Calculated properties

formula & space group & method & result \\
\hline
MnRhPdPt & Pmmm & r²SCAN & mean Bader basin volume (Mn) 10.0 Å³; mean Bader basin volume (Rh) 15.3 Å³; mean Bader basin volume (Pd) 14.9 Å³; mean Bader basin volume (Pt) 17.7 Å³ \\
orthorhombic Zn$_2$Co$_3$Ta & Cmmm & r²SCAN & mean Bader basin volume (Ta) 13.3 Å³; mean Bader basin volume (Co) 12.8 Å³; mean Bader basin volume (Zn) 11.8 Å³ \\
tetragonal Sn$_2$CdBeAs$_4$ & I$\bar{4}$2m & r2SCAN+rVV10 & mean Bader basin volume (Be) 2.7 Å³; mean Bader basin volume (Cd) 22.5 Å³; mean Bader basin volume (Sn) 24.5 Å³; mean Bader basin volume (As) 30.9 Å³ \\
monoclinic Cu$_2$Ba$_3$Sb$_4$ & C2/m & r2SCAN+rVV10 & mean Bader basin volume (Ba) 29.7 Å³; mean Bader basin volume (Cu) 18.5 Å³; mean Bader basin volume (Sb) 41.3 Å³ \\
monoclinic C$_6$H$_6$OS$_4$ & Cc & r2SCAN+rVV10 & mean Bader basin volume (C) 9.1 Å³; mean Bader basin volume (H) 6.1 Å³; mean Bader basin volume (O) 17.8 Å³; mean Bader basin volume (S) 25.8 Å³ \\
Ba2P2S6 & P21/c & r2SCAN+rVV10 & mean Bader basin volume (Ba) 26.6 Å³; mean Bader basin volume (P) 10.7 Å³; mean Bader basin volume (S) 30.1 Å³ \\
triclinic C$_{30}$H$_{37}$NO$_6$ & P1 & r2SCAN+rVV10 & mean Bader basin volume (C) 8.1 Å³; mean Bader basin volume (H) 6.5 Å³; mean Bader basin volume (O) 15.1 Å³; mean Bader basin volume (N) 10.5 Å³ \\
TiCl3 & P31 & r2SCAN+U+rVV10 & mean Bader basin volume (Ti) 9.4 Å³; mean Bader basin volume (Cl) 29.1 Å³ \\
CoPt9Cu2 & P4/mmm & r²SCAN & mean Bader basin volume (Co) 9.6 Å³; mean Bader basin volume (Pt) 16.0 Å³; mean Bader basin volume (Cu) 9.9 Å³ \\
MgNi2PdN & P4/mmm & r²SCAN & mean Bader basin volume (Mg) 4.9 Å³; mean Bader basin volume (Ni) 11.2 Å³; mean Bader basin volume (Pd) 20.9 Å³; mean Bader basin volume (N) 9.9 Å³ \\
tetragonal AlCuAc$_2$O$_6$ & P4/mmm & r²SCAN & mean Bader basin volume (Cu) 7.1 Å³; mean Bader basin volume (Al) 3.2 Å³; mean Bader basin volume (Ac) 19.1 Å³; mean Bader basin volume (O) 11.6 Å³ \\
cubic GaRhNiFe & F$\bar{4}$3m & r²SCAN & mean Bader basin volume (Fe) 10.4 Å³; mean Bader basin volume (Ni) 12.0 Å³; mean Bader basin volume (Rh) 16.6 Å³; mean Bader basin volume (Ga) 11.6 Å³ \\
hexagonal PuB$_2$ & P6/mmm & r²SCAN & mean Bader basin volume (Pu) 17.2 Å³; mean Bader basin volume (B) 9.1 Å³ \\
tetragonal AlInY$_2$C & P4/mmm & r²SCAN & mean Bader basin volume (Y) 16.2 Å³; mean Bader basin volume (In) 35.9 Å³; mean Bader basin volume (Al) 12.4 Å³; mean Bader basin volume (C) 20.8 Å³ \\
triclinic C$_{15}$H$_{14}$F$_3$N$_3$O$_3$ & P$\bar{1}$ & r2SCAN+rVV10 & mean Bader basin volume (C) 8.4 Å³; mean Bader basin volume (H) 6.6 Å³; mean Bader basin volume (O) 14.9 Å³; mean Bader basin volume (N) 14.4 Å³; mean Bader basin volume (F) 15.3 Å³ \\
monoclinic UCdBa$_2$S$_6$ & C2/m & r2SCAN+rVV10 & mean Bader basin volume (Ba) 27.6 Å³; mean Bader basin volume (Cd) 15.8 Å³; mean Bader basin volume (U) 16.9 Å³; mean Bader basin volume (S) 28.8 Å³ \\
rhombohedral Nb$_6$LuCl$_{18}$ & R$\bar{3}$ & r2SCAN+rVV10 & mean Bader basin volume (Lu) 13.3 Å³; mean Bader basin volume (Nb) 13.6 Å³; mean Bader basin volume (Cl) 27.2 Å³ \\
SrAs2P & C2/m & r²SCAN & mean Bader basin volume (Sr) 19.6 Å³; mean Bader basin volume (As) 28.1 Å³; mean Bader basin volume (P) 22.1 Å³ \\
rhombohedral AlGa$_2$Pt$_4$Y & R$\bar{3}$m & r²SCAN & mean Bader basin volume (Y) 14.9 Å³; mean Bader basin volume (Pt) 22.6 Å³; mean Bader basin volume (Ga) 12.5 Å³; mean Bader basin volume (Al) 4.4 Å³ \\
trigonal Ag$_6$Cs$_4$S$_5$ & P31m & r2SCAN+rVV10 & mean Bader basin volume (Cs) 39.2 Å³; mean Bader basin volume (Ag) 28.0 Å³; mean Bader basin volume (S) 32.3 Å³ \\
triclinic Ag$_2$BaGeTeSe$_3$ & P1 & r2SCAN+rVV10 & mean Bader basin volume (Ag) 22.6 Å³; mean Bader basin volume (Ba) 27.6 Å³; mean Bader basin volume (Ge) 16.0 Å³; mean Bader basin volume (Te) 37.7 Å³; mean Bader basin volume (Se) 31.6 Å³ \\
orthorhombic Ni$_2$CoNb & Amm2 & r²SCAN & mean Bader basin volume (Nb) 12.3 Å³; mean Bader basin volume (Co) 11.8 Å³; mean Bader basin volume (Ni) 11.9 Å³ \\
tetragonal GaZn$_2$Rh$_4$Mg & P4/mmm & r²SCAN & mean Bader basin volume (Mg) 4.9 Å³; mean Bader basin volume (Rh) 17.8 Å³; mean Bader basin volume (Zn) 11.0 Å³; mean Bader basin volume (Ga) 10.9 Å³ \\
ScInSn2Cl8 & P-1 & r2SCAN+rVV10 & mean Bader basin volume (Sc) 9.6 Å³; mean Bader basin volume (In) 29.8 Å³; mean Bader basin volume (Sn) 23.8 Å³; mean Bader basin volume (Cl) 29.5 Å³ \\
monoclinic Ru$_5$CoTa$_6$ & C2/m & r²SCAN & mean Bader basin volume (Ta) 13.7 Å³; mean Bader basin volume (Co) 14.0 Å³; mean Bader basin volume (Ru) 18.1 Å³ \\
tetragonal AlPt$_5$Pd$_2$ & I4/mmm & r²SCAN & mean Bader basin volume (Pd) 14.3 Å³; mean Bader basin volume (Pt) 17.2 Å³; mean Bader basin volume (Al) 4.8 Å³ \\
trigonal TlKSiF$_6$ & P312 & r²SCAN & mean Bader basin volume (K) 19.7 Å³; mean Bader basin volume (Tl) 33.8 Å³; mean Bader basin volume (Si) 2.3 Å³; mean Bader basin volume (F) 15.9 Å³ \\
tetragonal SnGa$_2$Ni$_9$ & P4/mmm & r²SCAN & mean Bader basin volume (Ni) 11.4 Å³; mean Bader basin volume (Ga) 11.1 Å³; mean Bader basin volume (Sn) 14.5 Å³ \\
monoclinic RuBaTl$_2$F$_8$ & P2/m & r²SCAN & mean Bader basin volume (Tl) 30.1 Å³; mean Bader basin volume (Ba) 25.5 Å³; mean Bader basin volume (Ru) 10.7 Å³; mean Bader basin volume (F) 15.2 Å³ \\
orthorhombic Al$_2$Ni$_3$La$_3$ & Pnma & r²SCAN & mean Bader basin volume (La) 24.9 Å³; mean Bader basin volume (Ni) 24.7 Å³; mean Bader basin volume (Al) 12.7 Å³ \\
orthorhombic Pt$_3$As$_2$ & Ibam & r²SCAN & mean Bader basin volume (Pt) 18.1 Å³; mean Bader basin volume (As) 15.1 Å³ \\
monoclinic FeMg$_3$Si$_2$O$_8$ & P2$_1$/c & r2SCAN+U & mean Bader basin volume (Mg) 4.8 Å³; mean Bader basin volume (Fe) 9.9 Å³; mean Bader basin volume (Si) 2.8 Å³; mean Bader basin volume (O) 14.7 Å³ \\